Computed values

* Ca2LaZn (space group No. 139): r2SCAN+rVV10 conventional cell volume (Z = 4) 533.6 Å³
* Hg3(BF4)2ClF3 (space group No. 148): HSE06+D3 conventional cell volume (hexagonal axes) 1464 Å³, number of formula units Z 6
* KBBF (KBe2BO3F2) (space group R32): r2SCAN conventional cell volume (hexagonal axes) 313.2 Å³, number of formula units Z 3
* Sc4N3 (space group No. 166): r2SCAN conventional cell volume (hexagonal axes, Z = 3) 280.8 Å³
* PdAuZnIn (space group No. 216): r2SCAN conventional cell volume (16 atoms) 266.6 Å³, volume per atom 16.66 Å³
* CaPtBe (space group No. 109): r2SCAN+rVV10 conventional cell volume 220.6 Å³, number of atoms in the cell 12, volume per atom 18.38 Å³
* ZnZr4N5 (space group P2/m): r2SCAN conventional cell volume (20 atoms) 278.6 Å³
* wurtzite MgS: BLYP+U conventional cell volume (Z = 2) 94.92 Å³, volume per atom 23.73 Å³